{"compound": "tetragonal Ga₄Rh₃Fe", "space_group": "P4/mmm", "method": "r2SCAN + spin-orbit coupling", "magnetic anisotropy energy density [MJ/m³]": 0.25, "magnetic anisotropy ΔE [meV per magnetic atom]": 0.17}